Calculated properties

## NaPSe4 (Ama2, orthorhombic)
r2SCAN+rVV10 shifted to the HSE06 gap results
ion-clamped dielectric constant: 22.6
birefringence Δn at long wavelengths: 4.988
birefringence (λ = 589 nm): 2.291
direct-transition absorption onset at α = 1 × 10⁴ cm⁻¹: 0.86 eV
calculated E_onset − Eg: 0.06 eV

## BaMg2P2 (P-3m1)
r2SCAN and r2SCAN+rVV10 results
ion-clamped dielectric constant: 7.24
ionic dielectric constant ε_ion: 6.77
refractive index (RI): 2.69
refractive index anisotropy (Δn): 0.049
sub-gap reflectivity R: 0.210
electronic polarizability volume: 20.1 Å³ per formula unit